- Ta3ScCa4N8 (R-3m, No. 166): HSE06 theoretical band gap 0.00 eV
- HfY2P3 (P-3m1, No. 164): r²SCAN theoretical band gap 0.00 eV
- KTl2InBr4 (P2/m), -0.8% biaxial strain in the (100) plane: PBE0 theoretical band gap 3.11 eV
- AgCuGeS3 (Cm, No. 8), (001)-plane biaxial strain: -0.75%: LDA theoretical band gap 0.00 eV
- Pt2LaGe2 (I4/mmm, No. 139): SCAN+rVV10 theoretical band gap 0.00 eV; vs experiment: Pt2LaGe2 (P21/c): band gap = 0 eV (a metal, no gap)
- PtZnLa2O6 (010) (P21/c, No. 14), 5.7-Å-thick slab: HISS theoretical band gap 1.45 eV
- AuRbSeS2 (C2/c, No. 15): TASK theoretical band gap 2.43 eV
- Zn3Pt4Mn (Pmmm, No. 47): r2SCAN+rVV10 theoretical band gap 0.00 eV